Formula & Space group & System & Theory & Result \\
\hline
Cu₂GeCl₆ & R3̄ & in the Cu₂SnCl₆ lattice & rVV10 & minimum optical phonon frequency ω_min at the Γ point (imaginary modes negative) 55.20 cm⁻¹ \\
Al4P3N & R3m & - & PET-MAD-S 1.6 (machine-learned potential) & minimum optical phonon frequency ω_min at the Γ point (imaginary modes negative) 94.49 cm⁻¹ \\
rock-salt MgSe & Fm-3m & -2% uniaxial strain along [111] & DFT (PBEsol) & minimum optical phonon frequency ω_min at the Γ point (imaginary modes negative) 198.1 cm⁻¹ \\
BeZn₂S₃ & Imm2 & - & PET-MAD-S 1.6 (machine-learned potential) & minimum optical phonon frequency ω_min at the Γ point (imaginary modes negative) 97.73 cm⁻¹ \\
Mg2HfZr3In6 & I4mm & - & PET-OMAD-S (machine-learned potential) & minimum optical phonon frequency ω_min at the Γ point (imaginary modes negative) 48.33 cm⁻¹ \\
Hg₃ZnSe₄ & R3m & - & r2SCAN meta-GGA & minimum optical phonon frequency ω_min at the Γ point (imaginary modes negative) 17.32 cm⁻¹ \\
Sc₂InAlN₄ & R3̄m & - & DFT (PBEsol) & minimum optical phonon frequency ω_min at the Γ point (imaginary modes negative) 117.8 cm⁻¹; average ε∞ 8.518; polarization-averaged long-wavelength refractive index 2.919; extraordinary minus ordinary refractive index -0.038 \\
SnGe₄ & R3m & -0.8% [0001] uniaxial strain & DFT (PBEsol) & minimum optical phonon frequency ω_min at the Γ point (imaginary modes negative) 35.66 cm⁻¹ \\
ScOs₂Ge₂ & I4/mmm & - & DFT-LDA & minimum optical phonon frequency ω_min at the Γ point (imaginary modes negative) 74.98 cm⁻¹ \\
NbPd2 & Immm & at 2 GPa & PET-OMat-S (machine-learned potential) & minimum optical phonon frequency ω_min at the Γ point (imaginary modes negative) 129.9 cm⁻¹ \\
C₄Cl₃CoO₄Sn & R3 & - & rVV10 & minimum optical phonon frequency ω_min at the Γ point (imaginary modes negative) 53.27 cm⁻¹ \\
MgHfPd2 & Fm-3m & +3% biaxial strain in the (111) plane, other dimensions held & PET-OMat-S (machine-learned potential) & minimum optical phonon frequency ω_min at the Γ point (imaginary modes negative) 61.49 cm⁻¹ \\
In3AlP2As2 & P3m1 & - & r2SCAN meta-GGA & minimum optical phonon frequency ω_min at the Γ point (imaginary modes negative) 39.20 cm⁻¹ \\
COSe & R3m & in the COS lattice & r2SCAN+D3(BJ) & minimum optical phonon frequency ω_min at the Γ point (imaginary modes negative) 107.8 cm⁻¹ \\
1T-niobium diselenide & - & sheared by +1.8% between the [112̄0] and [0001] axes & GFN1-xTB (tight binding) & minimum optical phonon frequency ω_min at the Γ point (imaginary modes negative) 102.9 cm⁻¹ \\
AuZn₂Al₆ & P6̄2m & - & MACE-MPA-0 (machine-learned potential) & minimum optical phonon frequency ω_min at the Γ point (imaginary modes negative) 63.47 cm⁻¹ \\